DFT results

- Hg2Nb2O7 (Fd-3m), gap: HSE06, wavelength: 589, thickness: 500: r2SCAN with independent particles and HSE06's gap, at long wavelengths n(0) (IPA) 2.43, Δn(ω→0) in the IPA 0.000